TM predicts that cubic Gd₃NSc in Pm3̄m has a net moment of 4.6 μB per atom. GGA-PBEsol predicts that tetragonal AlFe₄GaNi₂ in P4̄m2 (periodic 1/1 multilayer) has a net moment of 1.2 μB per atom. r²SCAN predicts that trigonal CrO₈RbSe₂ in P3̄ (parallel spins) has a net moment of 0.2 μB per atom. r2SCAN+rVV10 predicts that NbS2 in Ama2 (remark: the magnetic order is undecided) has a net moment of 0.0 μB per atom. r²SCAN gives a (10-10) film of RbVBr3 (about 13 Å thick, with Cs for the outermost Rb) a net moment of 0.6 μB per atom. r²SCAN predicts that orthorhombic Co₂Ga₃Zr₃ in Cmcm has a net moment of 0.0 μB per atom. r²SCAN predicts that rhombohedral KPaS₄Sc₂ in R3̄m has a net moment of 0.0 μB per atom. r²SCAN gives tetragonal H₇Mg₂Rb₃ in I4/mmm a net moment of 0.0 μB per atom. r²SCAN predicts that triclinic Ge₃Nb₁₂Sn in P1̄ has a net moment of 0.0 μB per atom. r²SCAN predicts that LaMgSn in P4/nmm has a net moment of 0.3 μB per atom. r²SCAN gives monoclinic GaGe₂Ti₈ in C2/m a net moment of 0.0 μB per atom. r²SCAN gives Sc6InAl in P4/mmm a net moment of 0.5 μB per atom. r²SCAN predicts that monoclinic NbTiZr in C2/m has a net moment of 0.0 μB per atom. r²SCAN gives tetragonal Bi₂O₁₂Re₃ in P4/mmm a net moment of 0.0 μB per atom. HSE06 gives wulfenite (lead(II) molybdate) a net moment of 0.0 μB per atom. r2SCAN+D3(BJ) gives monoclinic PtSe₆TiV in Cm a net moment of 0.1 μB per atom. HSE06 predicts that orthorhombic BaCuTe₃Y in Cmcm has a net moment of 0.0 μB per atom. r²SCAN gives rhombohedral AlSc₄Zn₃ in R3̄m a net moment of 0.0 μB per atom. r2SCANh predicts that argutite (germanium oxide) has a net moment of 0.0 μB per atom. r²SCAN predicts that tetragonal C₂RuU₂ in I4/mmm has a net moment of 0.0 μB per atom. r2SCAN+rVV10 predicts that XeBr2 in P4/m has a net moment of 0.0 μB per atom. r2SCAN+U gives KFe(HSO4)(SO4)·2H2O in P1 a net moment of 0.2 μB per atom. r2SCAN+U+rVV10 predicts that orthorhombic CoMoO₆Te in P2₁2₁2 has a net moment of 0.0 μB per atom. r²SCAN predicts that orthorhombic GeRhTi in Ima2 has a net moment of 0.2 μB per atom. r2SCAN+U+rVV10 predicts that trigonal Cl₉K₃Mn₂Tl in P3̄m1 has a net moment of 0.0 μB per atom. LDA gives tetragonal Ag₂Al₄CoTa in P4/mmm a net moment of 0.1 μB per atom. r2SCAN+rVV10 gives orthorhombic CuPaRbSe₃ in Cmcm a net moment of 0.0 μB per atom. optB86b-vdW predicts that trigonal As₂Mn₂Sr in P3̄m1 (remark: in its own antiferromagnetic order) has a net moment of 0.0 μB per atom. r²SCAN predicts that Mg2NbO2F3 in Pmn21 has a net moment of 0.0 μB per atom. r²SCAN gives trigonal CaP₂Sn₂ in P3̄m1 a net moment of 0.0 μB per atom. r²SCAN gives SrZn2Sn2 in P21/m a net moment of 0.0 μB per atom. GGA-PBEsol predicts that orthorhombic KMnO₅Y₂ in Immm has a net moment of 0.4 μB per atom.